Simulation summary

[DFT-r2SCAN] C13H16O4 (space group No. 4): r2SCAN gap without the coupling = 4.51 eV
[DFT-r2SCAN] Ca4PbS5 (space group C2/m): r2SCAN gap without the coupling = 2.75 eV
[DFT-r2SCAN] C21H16NOP (space group No. 2): r2SCAN gap without the coupling = 2.65 eV
[DFT-r2SCAN] AgLiCl2 (space group No. 122): r2SCAN gap without the coupling = 3.06 eV
[DFT-r2SCAN] TaKI3Cl3 (space group No. 160): r2SCAN gap without the coupling = 1.38 eV
[DFT-r2SCAN] TlFr2AsCl6 (space group No. 225): r2SCAN gap without the coupling = 1.56 eV
[DFT-r2SCAN] CdK2RbBr5 (space group No. 140): r2SCAN gap without the coupling = 3.36 eV
[DFT-r2SCAN] MgCa5Br12 (space group No. 12): r2SCAN gap without the coupling = 4.95 eV
[DFT-r2SCAN] C17H13ClFNO3 (space group No. 2): r2SCAN gap without the coupling = 2.00 eV
[DFT-r2SCAN] B2O3 (space group P212121): r2SCAN gap without the coupling = 8.94 eV; vs observed: B2O3 (amorphous): optical gap 7.2 eV (UV absorption edge)
[DFT-r2SCAN] CuLaSe2 (space group No. 10): r2SCAN gap without the coupling = 1.34 eV
[DFT-r2SCAN] LaRhF6 (space group Fm-3m): r2SCAN gap without the coupling = 2.50 eV
[DFT-r2SCAN] cuspidine-type Sr4Si2O7F2: r2SCAN gap without the coupling = 5.00 eV
[DFT-r2SCAN] C7H10N2O2 (space group No. 2): r2SCAN gap without the coupling = 3.80 eV
[DFT-r2SCAN] low-temperature PbTl3Br5: r2SCAN gap without the coupling = 3.32 eV
[DFT-r2SCAN] Ti3Ca4O10 (space group No. 139): r2SCAN gap without the coupling = 2.29 eV